PET-OMat-S (machine-learned potential) run on orthorhombic ScAl2N3 (space group Immm, no. 71) finished: cell volume V = 114.8 Å³, number of formula units Z = 2
DFT (PBE) run on monoclinic Pb6C4SnGe (space group C2, no. 5) finished: volume of the unit cell (24 atoms) = 577.9 Å³
vdW-DF-cx run on hcp K (space group P63/mmc) finished: unit-cell volume (2 atoms) = 126.2 Å³, volume per atom = 63.12 Å³
DFT-LDA run on rhombohedral boron monoselenide (BSe) (space group R-3m, no. 166) (remark: doubtful: the cell may not be fully relaxed) finished: unit cell volume (hexagonal axes) = 187.4 Å³, number of atoms in the cell = 12, volume per atom = 15.61 Å³
CHGNet 0.3.0 (machine-learned potential) run on trigonal Ga3AsSb2 (space group P3m1, no. 156) finished: unit-cell volume = 166.0 Å³, number of formula units Z = 1
DFT (r2SCAN) run on rhombohedral ZrNbN2 (space group R-3m, no. 166) finished: volume of the conventional unit cell (hexagonal axes) = 136.3 Å³, number of atoms in the cell = 12, volume per atom = 11.36 Å³
DFT (r2SCAN) run on SrPtIn2 (space group Cmcm) finished: volume of the conventional unit cell (16 atoms) = 393.1 Å³, volume per atom = 24.57 Å³
DFT (r2SCAN) run on orthorhombic Nb2Ru3Zn (space group Cmmm, no. 65) finished: unit cell volume = 179.6 Å³, number of atoms in the cell = 12
DFT (PBEsol) run on rhombohedral GaInO3 (space group R32, no. 155) finished: conventional cell volume (hexagonal axes) = 336.5 Å³, number of formula units Z = 6
HSEsol run on monoclinic Cd2Sn2As3P (space group C2, no. 5) finished: unit cell volume = 428.0 Å³, number of atoms in the cell = 16
PET-MAD-S 1.6 (machine-learned potential) run on tetragonal MgHfYAg (space group P4mm, no. 99) finished: conventional cell volume = 91.72 Å³, number of formula units Z = 1
r2SCAN+rVV10 run on monoclinic Cs2Ga2BiAsO (space group Cm, no. 8) finished: conventional cell volume (Z = 2) = 403.5 Å³
DFT (PBEsol) run on tetragonal AgAl6Sn (space group P4/mmm, no. 123) finished: volume of the conventional unit cell = 141.0 Å³, number of atoms in the cell = 8
DFT (r2SCAN) run on monoclinic Mg3SeS2 (space group Cc, no. 9) finished: cell volume = 571.9 Å³, number of formula units Z = 4
DFT (r2SCAN) run on orthorhombic pentalithium aluminate (Li5AlO4) (space group Pmmn, no. 59) finished: cell volume V = 182.9 Å³, number of atoms in the cell = 20
DFT (r2SCAN) run on orthorhombic Ti3VSi2 (space group Cmmm, no. 65) finished: unit-cell volume = 175.3 Å³, number of formula units Z = 2, volume per atom = 14.61 Å³
r2SCAN+rVV10 run on orthorhombic GaSnON (space group Pca2_1, no. 29) finished: cell volume (16 atoms) = 249.8 Å³, volume per atom = 15.61 Å³
r2SCAN+U run on Ra2MnSiO6 (space group P21) finished: unit cell volume (Z = 2) = 310.4 Å³
r2SCAN+rVV10 run on Al2Ge2O7 (space group P21/c) finished: unit cell volume = 247.9 Å³, number of atoms in the cell = 22
DFT (r2SCAN) run on cubic Ra3Ba13O16 (space group Im-3m, no. 229) finished: unit cell volume (64 atoms) = 1391 Å³, volume per atom = 21.73 Å³
MACE-MPA-0 (machine-learned potential) run on chalcopyrite CuInSe2 (space group I-42d) finished: unit cell volume = 406.8 Å³, number of atoms in the cell = 16
PET-OMat-S (machine-learned potential) run on Ni5Al6 (space group Immm) finished: cell volume V = 281.5 Å³, number of atoms in the cell = 22
DFT (r2SCAN) run on rhombohedral Cr4C3N (space group R3m, no. 160) finished: volume of the conventional unit cell (hexagonal axes, Z = 3) = 199.0 Å³
DFT-LDA run on IrPtAu2 (space group P-6m2) finished: conventional cell volume = 61.88 Å³, number of atoms in the cell = 4
EAM (force field) run on TaMoCo5Ni (space group P4/mmm) finished: conventional cell volume = 97.67 Å³, number of atoms in the cell = 8
MEAM (force field) run on monoclinic MnFe2 (space group C2/m, no. 12) finished: volume of the conventional unit cell = 72.03 Å³, number of atoms in the cell = 6
DFT (r2SCAN) run on La4NiPdSn8 (space group Cm) finished: cell volume (Z = 2) = 753.2 Å³
DFT (r2SCAN) run on monoclinic Mn3RhAl4 (space group P2/m, no. 10) finished: conventional cell volume = 109.3 Å³, number of formula units Z = 1
MACE-MPA-0 (machine-learned potential) run on orthorhombic InGaAsSb (space group Pmm2, no. 25) finished: unit cell volume = 119.2 Å³, number of formula units Z = 1
DFT (PBEsol) run on alpha-quartz germania finished: volume of the unit cell = 122.6 Å³, number of formula units Z = 3
PET-MAD-S 1.6 (machine-learned potential) run on cubic PdGa (space group Pm-3m, no. 221) finished: cell volume = 28.93 Å³, number of atoms in the cell = 2
r2SCAN+rVV10 run on monoclinic Rb2ThBr6 (space group P2_1/c, no. 14) finished: cell volume V = 669.8 Å³, number of formula units Z = 2